Computed values

DFT (r2SCAN) gives NaAlF₄ (sodium tetrafluoroaluminate) (Cmcm) an effective mass of holes in the c direction of 1.4 mₑ and an effective mass of holes in the b direction of 9.2 mₑ.
r2SCAN+rVV10 gives Br₈Ga₂In (C2/m) an effective mass of holes in the b direction of 4.0 mₑ, a mh* (13° from a) of 6.0 mₑ and a hole eff. mass (13° from ab-plane normal) of 37 mₑ.
r2SCAN+rVV10 gives Na3GeTe3 (P21/c) a hole effective mass at 3 degrees from the direction perpendicular to the bc plane of 1.1 mₑ, an effective mass of holes in the b direction of 1.5 mₑ and a valence-band hole effective mass at an angle of 3° to c of 7.8 mₑ.
r2SCAN+rVV10 gives Cl₈Mg₃Rb₂ (C2/m) an effective mass of holes in the b direction of 2.4 mₑ, a valence-band hole effective mass at an angle of 23° to c of 12 mₑ and a hole effective mass along a direction 16° from [101] of 17 mₑ.